Calculated properties

According to r2SCAN, TbFe4Al9Si6 in P42/nmc has a volume of the conventional unit cell of 1115 Å³ and a number of formula units Z of 4.
At the HSE06 level, Ti3Pt2PdGa2Al in Amm2 shows a volume of the conventional unit cell of 276.6 Å³ and a number of atoms in the cell of 18.
According to B3LYP, YSeF in P4/nmm, #129 has a volume of the conventional unit cell (6 atoms) of 132.1 Å³.
At the PET-MAD-S 1.6+D3(BJ) (machine-learned potential) level, Bi6S2Te7 in C2/m shows a volume of the conventional unit cell (30 atoms) of 991.3 Å³.
At the r2SCAN level, K2GeF6 in Fm-3m, #225 shows a volume of the conventional unit cell of 543.1 Å³ and a number of formula units Z of 4.
At the LDA level, Ti6PtAs2 in P-62m, #189 shows a volume of the conventional unit cell (Z = 1) of 139.8 Å³ and a volume per atom of 15.53 Å³.
According to PBEsol, Y2FeAl4Ga2 in I4/mmm has a volume of the conventional unit cell (18 atoms) of 318.3 Å³ and a volume per atom of 17.68 Å³.
According to MACE-MPA-0 (machine-learned potential), FeCoNi6 in Pmm2, #25 has a volume of the conventional unit cell of 88.35 Å³ and a number of formula units Z of 1.
According to LDA, In2PAs in I-42d, #122 has a volume of the conventional unit cell of 413.4 Å³ and a number of formula units Z of 4.
According to r2SCAN, La2NiSi in Pmc21, #26 has a volume of the conventional unit cell of 193.4 Å³, a number of formula units Z of 2 and a volume per atom of 24.18 Å³.
According to PBEsol, B2 CaCd in Pm-3m, #221 has a volume of the conventional unit cell (2 atoms) of 53.63 Å³.
At the HSE06+D3(BJ) level, C12H12Cl4CuN2 in P-1, #2 shows a volume of the conventional unit cell of 351.5 Å³, a number of atoms in the cell of 31 and a volume per atom of 11.34 Å³.
At the r2SCAN level, MnFe3Ge6 in P-4c2, #116 shows a volume of the conventional unit cell of 288.0 Å³, a number of atoms in the cell of 20 and a volume per atom of 14.40 Å³.
At the r2SCAN+rVV10 level, CuAl2Br8 in C2/m, #12 shows a volume of the conventional unit cell of 666.8 Å³, a number of formula units Z of 2 and a volume per atom of 30.31 Å³.
According to PET-OMat-S (machine-learned potential), LiAg3Cl4 in P-43m, #215 has a volume of the conventional unit cell of 206.8 Å³ and a number of atoms in the cell of 8.
At the rigid-ion Morse (force field) level, cubic perovskite SrSnO3 shows a volume of the conventional unit cell (Z = 1) of 67.32 Å³.
According to LAK, NbAs in I41md, #109 has a volume of the conventional unit cell of 146.3 Å³ and a number of formula units Z of 4.
At the PBEsol level, Ce2GdMn6Si6 in Fmmm shows a volume of the conventional unit cell (Z = 4) of 927.6 Å³ and a volume per atom of 15.46 Å³.
At the PBE level, Pd2SnPo in P-6m2 shows a volume of the conventional unit cell (4 atoms) of 90.00 Å³.
According to r2SCAN, Hf5ZnIn4 in P4/mmm has a volume of the conventional unit cell (Z = 1) of 206.1 Å³ and a volume per atom of 20.61 Å³.
At the r2SCAN level, Ti3Ga2 in P4/mbm, #127 shows a volume of the conventional unit cell of 164.6 Å³ and a number of atoms in the cell of 10.
At the HSE06 level, SrCF in C2/m, #12 shows a volume of the conventional unit cell of 214.3 Å³, a number of formula units Z of 4 and a volume per atom of 17.86 Å³.
At the SevenNet-0+D3(BJ) (machine-learned potential) level, YScIn2Al2N6 in Pm, #6 shows a volume of the conventional unit cell (12 atoms) of 136.4 Å³.
At the r2SCAN level, pyrochlore Lu2Ti2O7 shows a volume of the conventional unit cell of 999.8 Å³ and a number of formula units Z of 8.
At the r2SCAN level, Ti5As3 in Pnma, #62 shows a volume of the conventional unit cell of 511.0 Å³ and a number of formula units Z of 4.
According to r2SCAN, CuZnGaSe3 in Cm has a volume of the conventional unit cell of 265.8 Å³ and a number of formula units Z of 2.
According to r2SCAN, In2Ga3AlP6 in P3m1 has a volume of the conventional unit cell (Z = 1) of 265.1 Å³ and a volume per atom of 22.09 Å³.
According to SevenNet-0 (machine-learned potential), BaCa2ScTi2O9 in P-3m1 has a volume of the conventional unit cell of 192.9 Å³ and a number of atoms in the cell of 15.
At the r2SCAN+U level, W3Si2O12 in Pbcn, #60 shows a volume of the conventional unit cell (Z = 4) of 1015 Å³.
According to PET-OMat-S (machine-learned potential), Pd2AuGa2 in P4/mbm, #127 has a volume of the conventional unit cell (10 atoms) of 159.1 Å³ and a volume per atom of 15.91 Å³.
According to SevenNet-l3i5 (machine-learned potential), MgVGe in P4/nmm, #129 has a volume of the conventional unit cell (6 atoms) of 101.9 Å³.
According to PET-MAD-S 1.6 (machine-learned potential), BaSeO3 in P21/m, #11 has a volume of the conventional unit cell of 174.5 Å³ and a number of formula units Z of 2.